Computed values

compound, symmetry, theory, remark, total spin moment [μB per formula unit]
PNi2GaO6, R3, r2SCAN, -, 0.00
Ca3HgTl, "P4_2/mnm, tetragonal", r2SCAN, -, 0.00
AlSbSe3, "Pmc2_1, orthorhombic", HSE06+D3, -, 0.00
Ba2CrReO6, "Fm-3m, cubic", PBEsol, doubtful; another spin order may be lower, 1.0
NiSO4, "Cmcm, orthorhombic", r2SCAN+U, -, 0.00
Tl2Ag2SnTe4, "P2/c, monoclinic", r2SCAN+rVV10, -, 0.00
Al6Sb4Te3, "Imm2, orthorhombic", r2SCAN+rVV10, -, 0.00
TiMnAs, "P-62m, hexagonal", PBEsol+SOC, "doubtful: the run may have ended in a false, metastable or unconverged electronic or spin state", 0.49
CuFeS2, Fmm2, r2SCAN, -, 0.00
TaBe4C3, P63/mmc, r2SCAN, -, 0.00
4H-BaRuO3, "P6_3/mmc, hexagonal", r2SCAN, -, 0.00
Cu2ZnGeTe4, "Pc, monoclinic", r2SCAN+rVV10, -, 0.00
Cu3Mg2OsO6, "C2/m, monoclinic", r2SCAN+U, -, 0.00
SmTiTaO6, "Pna2_1, orthorhombic", r2SCAN, 4f moments left out, 0.00
VNi15Sn4, P4/mmm, r2SCAN, -, 0.00
La2ZnIn, "Pmm2, orthorhombic", r2SCAN, -, 0.00
Ba16Cu7ThHfTe7O48, "P4/mmm, tetragonal", r2SCAN+U, -, 0.00
CuGaTeS, "I2_12_12_1, orthorhombic", r2SCAN+rVV10, -, 0.00
Rb2TlTb3S6, C2/m, HSE06, another spin order may be lower, 18.0
Fe2As3S, "Pm, monoclinic", r2SCAN, -, 0.2
BaCu2Ge2O7, "Pnma, orthorhombic", r2SCAN+U, -, 0.00
Fe5B6, "Cmmm, orthorhombic", r2SCAN, -, 9.08
Li2MnF6, R32, r2SCAN, the magnetic order is undecided, 1.00
Cd2BeO3, "Cmc2_1, orthorhombic", r2SCANh, -, 0.00